{"formula": "RhNiCu", "sg": "#156", "xc": "PBEsol+DMFT", "electronic heat capacity coefficient γ [mJ/(mol K²)]": 23.151}
{"formula": "ZnAlGaSe₄", "sg": "#82", "xc": "PET-OMAD-S (machine-learned potential)", "mean linear thermal expansion coefficient at 300 K [10⁻⁶/K]": 10.43, "mean Grüneisen parameter at 300 K": 0.779, "heat capacity at constant pressure at 300 K [J/(mol K)]": 163.73, "entropy at 298.15 K [J/(mol K)]": 243.32}
{"formula": "Sc₅RhAu₄", "sg": "#123", "xc": "PBEsol+DMFT", "electronic heat capacity coefficient γ [mJ/(mol K²)]": 16.46}
{"formula": "NiSbTe", "sg": "P213", "case": "(001) surface, 9.4 Å film", "xc": "PBEsol+DMFT", "electronic heat capacity coefficient γ [mJ/(mol K²)]": 4.449}
{"formula": "Ni₂Rh₃Pt", "sg": "#12", "xc": "r2SCAN", "energy above hull [meV/atom]": 45, "cohesive energy [eV/atom]": 5.22, "states at Fermi level [per eV per atom]": 1.16, "unenhanced Sommerfeld coefficient [mJ/(mol K²)]": 16.38, "density [g/cm³]": 13.04, "formation energy with spin-orbit coupling [eV/atom]": -0.007}
{"formula": "iridium (Ir)", "sg": "#166", "xc": "r2SCAN", "lowest optical phonon at the zone centre (negative if imaginary) [cm⁻¹]": 100.1, "mean linear thermal expansion coefficient at 300 K [10⁻⁶/K]": 6.682, "thermal expansion coefficient across the c axis at 300 K [10⁻⁶/K]": 6.457, "thermal expansion coefficient along the c axis at 300 K [10⁻⁶/K]": 7.133, "mean Grüneisen parameter at 300 K": 2.635, "heat capacity at constant pressure at 300 K [J/(mol K)]": 25.11, "experiment": "Ir (Fm-3m): linear thermal expansion coefficient = 6.8 10⁻⁶/K (293 K), heat capacity = 25.8 J/(mol K) (273 to 373 K); Ir (close-packed, Fm-3m): Grüneisen parameter = 2.4; Ir (fcc, Fm-3m): linear thermal expansion coefficient = 6.5 10⁻⁶/K (293 to 373 K), linear thermal expansion coefficient = 6.4 10⁻⁶/K"}
{"formula": "Mg3Ag2Ga4", "sg": "C2/m", "xc": "r2SCAN", "energy above hull [meV/atom]": 26, "cohesive energy [eV/atom]": 2.60, "states at Fermi level [per eV per atom]": 0.27, "unenhanced Sommerfeld coefficient [mJ/(mol K²)]": 5.76, "density [g/cm³]": 5.67}
{"formula": "Cu2Cr3TaS8", "sg": "Pmma", "xc": "r2SCAN", "energy above hull [meV/atom]": 14, "cohesive energy [eV/atom]": 4.52, "states at Fermi level [per eV per atom]": 0.23, "unenhanced Sommerfeld coefficient [mJ/(mol K²)]": 7.6, "density [g/cm³]": 4.88, "formation energy with spin-orbit coupling [eV/atom]": -0.957}